Simulation summary

PBEsol+DMFT run on IrRhNi2 [I-4m2], (100) surface, 3.6 Å film finished: electronic heat capacity coefficient γ = 43.28 mJ/(mol K²)
PBEsol+DMFT run on Hf2CoIn [P4/mmm] finished: electronic heat capacity coefficient γ = 13.308 mJ/(mol K²)
PBEsol+DMFT run on ScTiAl4 [F-43m] finished: electronic heat capacity coefficient γ = 6.936 mJ/(mol K²)
PBEsol+DMFT run on CoNiW2P4 [P-3m1], at 4.5 GPa finished: electronic heat capacity coefficient γ = 7.304 mJ/(mol K²)
PBEsol+DMFT run on W2Au10Zn3Pd [Amm2], (001)-plane biaxial strain: -0.5% finished: electronic heat capacity coefficient γ = 16.05 mJ/(mol K²)
PBEsol+DMFT run on TaCo2B4 [Immm], (001) slab, 6.2-Å-thick slab finished: electronic heat capacity coefficient γ = 16.443 mJ/(mol K²)
PBEsol+DMFT run on LaPdNiP2 [I-4m2] finished: electronic heat capacity coefficient γ = 4.650 mJ/(mol K²)
PBEsol+DMFT run on Zr2CoNi [P21/m] finished: electronic heat capacity coefficient γ = 9.656 mJ/(mol K²)
PBEsol+DMFT run on NbTiMo4 [Cmmm] finished: electronic heat capacity coefficient γ = 8.916 mJ/(mol K²)
PBEsol+DMFT run on Mg2Ni3As [R-3m] finished: electronic heat capacity coefficient γ = 10.128 mJ/(mol K²)
PBEsol+DMFT run on IrRu7 [Fm-3m] finished: electronic heat capacity coefficient γ = 23.680 mJ/(mol K²)
PBEsol+DMFT run on TaNiGa [P-6m2], (11-20) surface, 8.2 Å film finished: electronic heat capacity coefficient γ = 7.800 mJ/(mol K²)